DFT results

We ran DFT (r2SCAN) on hexagonal CoPd2Pt6 (P-6m2) and found that its energy above hull is 73 meV/atom, its cohesive energy is 5.24 eV/atom, its states at Fermi level is 1.11 per eV per atom, its unenhanced Sommerfeld coefficient is 23.49 mJ/(mol K²), its density is 17.74 g/cm³ and its formation energy with spin-orbit coupling is -0.012 eV/atom.
When NiIn with Cu on 6 of 12 Ni sites and Al on 2 of 12 In sites is calculated with DFT (r2SCAN), the volume change on forming from the elements is -4.09 %, the heat of formation is -0.186 eV/atom and the energy above competing phases is 0.037 eV/atom.